First-principles data

formula & symmetry & case & functional & result \\
\hline
LiAlS3O6Cl4 & Pnma & - & r2SCAN+rVV10 & calculated band gap 3.02 eV \\
Li$_8$N$_2$Te & I4$_1$md, #109 & - & r2SCAN with HSE06 band edges & n type limit below conduction band 1.29 eV \\
Sc2GaAl3 & Fmmm & - & r²SCAN & wavelength (dip in reflectance) 500 nm; reflectance (dip in reflectance) 48 % \\
thallium silver telluride Tl$_7$Ag$_{36}$Te$_{22}$ & Fm$\bar{3}$m, #225 & - & r2SCAN+rVV10 & energy of formation -0.14 eV/atom \\
BaNiPu2S4 & Cmcm & - & r²SCAN & sizes of spin moments (with spin-orbit coupling, Ni) 0.27 μB; sizes of spin moments (with spin-orbit coupling, Pu) 4.54 μB \\
sulvanite-type Cu3VTe4 & P-43m & - & r2SCAN+rVV10 & volume 25.0 Å³/atom \\
lanthanum molybdenum arsenide La$_3$MoAs$_5$ & P6$_3$/mcm, #193 & - & r2SCAN+rVV10 & volume 22.9 Å³/atom \\
barium copper tin sulfide & P3$_1$21, #152 & nitrogen on the sulfur site (N$_{S}$), on the 6c site with fractional coordinates (0.11, 0.77, 0.5) & DD-RSH-CAM & transition level above valence band (0/-1) 1.31 eV; transition level below conduction band (0/-1) 0.90 eV \\
Ir-Ag compound Ir$_2$Ag$_5$ & C2/m, #12 & - & r²SCAN & lowest optical phonon at the zone centre (negative if imaginary) 70.63 cm⁻¹ \\
zirconium silicon sulfide & P4/nmm, #129 & neutral vacant sulfur site (Va$_{S}$), sulfur chemical potential at its upper limit & r²SCAN & defect formation energy 3.81 eV \\
VB$_2$/β-Ga$_2$O$_3$ (010) Schottky contact & - & - & r²SCAN & interface energy 2.25 J/m² \\
lutetium palladium silicide Lu$_2$PdSi$_3$ & Pmma, #51 & - & r²SCAN & volume 18.3 Å³/atom \\
monocalcium silicate-walstromite & - & yttrium on the calcium site (Y$_{Ca}$) (site 1 of 3), 1 out of 6 & r²SCAN & calculated widest gap near the Fermi level 5.340 eV; calculated gap between filled and empty levels 0.000 eV \\
Hf-Nb-Ir compound HfNbIr$_6$ & Fm$\bar{3}$m, #225 & - & SevenNet-0 (machine-learned potential) & shear modulus (Hill average) 60.28 GPa; Young's modulus (Hill average) 169.3 GPa; elastic constant C11 381.1 GPa; elastic constant C12 254.1 GPa; elastic constant C44 58.21 GPa; Poisson's ratio (Hill average) 0.405 \\
strontium indium oxide Sr$_3$In$_4$O$_9$ & R32, #155 & - & PBEsol+D3 & energy of formation -2.21 eV/atom \\
ordered Mg$_{0.2}$Hg$_{0.8}$Se$_{0.4}$Te$_{0.6}$ & C2/m, #12 & - & PBEsol & density 8.970 g/cm³; mean distance to the nearest neighbour 2.862 Å; lattice constant a 13.71 Å; lattice constant b 4.121 Å; lattice constant c 10.17 Å; β of the conventional cell 118.3 ° \\